{"compound": "KAg2SbBr6", "space_group": "R3", "method": "r2SCAN+rVV10", "distance to the next valence band [eV]": 0.00}
{"compound": "CsTl2SbBr6", "space_group": "R3", "method": "r2SCAN+rVV10", "field gradient Vzz (Cs) [×10²¹ V/m²]": 5.79, "field gradient's asymmetry (Cs)": 0.00, "quadrupole coupling size (Cs) [MHz]": 0.480, "highest NQR line (Cs) [MHz]": 0.103, "field gradient Vzz (Sb) [×10²¹ V/m²]": -0.42, "field gradient's asymmetry (Sb)": 0.00}
{"compound": "Ni2IrB", "space_group": "Cmcm", "method": "r2SCAN meta-GGA", "field gradient Vzz (Ni) [×10²¹ V/m²]": -1.71, "field gradient's asymmetry (Ni)": 0.51, "quadrupole coupling size (Ni) [MHz]": 6.71, "highest NQR line (Ni) [MHz]": 3.50, "field gradient Vzz (B) [×10²¹ V/m²]": 0.53, "field gradient's asymmetry (B)": 0.67}
{"compound": "Fe3NiSb12", "space_group": "R-3", "method": "r2SCAN meta-GGA", "net magnetic moment [μB/atom]": 0.0}
{"compound": "In2AlP2As", "space_group": "I4/mmm", "method": "GGA-PBEsol", "elastic constant C33 [GPa]": 161.1, "elastic constant C44 [GPa]": 18.78, "Poisson's ratio (Hill average)": 0.332, "longitudinal speed of sound in a polycrystal [km/s]": 4.817, "transverse speed of sound in a polycrystal [km/s]": 2.414, "elastic Debye temperature [K]": 298.9}
{"compound": "Ti3RhN", "space_group": "Cmcm", "method": "r2SCAN meta-GGA", "mean interband ε2 from 800 to 2500 nm": 46}
{"compound": "ZnIn2S4", "space_group": "I-4", "method": "HSE06 hybrid DFT", "net magnetic moment [μB/atom]": 0.0}
{"compound": "Pb2ZrTiO6", "space_group": "R3m", "system": "tantalum atom occupying a titanium lattice site, at the allowed chemical potentials that minimize its formation energy", "method": "r2SCAN with HSE06 band edges", "remark": "further charges may be stable", "formation energy with Fermi level in mid gap [eV]": -0.36}